Simulation summary

compound  symmetry  theory  bulk elastic modulus [GPa]
orthorhombic FeLi3F6  -  r2SCAN+U  61
Mg2Cd2STe3  Cm  PET-OMAD-S (machine-learned potential)  41
SnBaP  P4/nmm  r2SCAN+rVV10  40
Mo3Ti3CN2  P31m  PET-OMat-S (machine-learned potential)  216